Q: What does DFT-r2SCAN give for SnGa6Mg2 (Imm2)?
A: The shear modulus is 22.0 GPa, the elastic modulus (E) is 58.3 GPa, the Poisson's ratio σ is 0.33, the mass density is 5.41 g/cm^3, the bulk modulus (K) is 55.3 GPa and the universal anisotropy index A^U is 0.65.

Q: What does DFT-PBEsol give for CrTi2B2 (P4/mbm)?
A: The shear modulus is 180 GPa and the elastic modulus (E) is 430 GPa.

Q: What does DFT-r2SCAN give for PdLu2BaO5 (Pnma)?
A: The shear modulus is 60 GPa and the elastic modulus (E) is 156 GPa.

Q: What does r2SCAN+U give for FeBa3O4 (R-3c)?
A: The shear modulus is 34.7 GPa, the elastic modulus (E) is 90.3 GPa, the Poisson's ratio σ is 0.30, the mass density is 5.86 g/cm^3, the bulk modulus (K) is 74.7 GPa and the universal anisotropy index A^U is 0.39.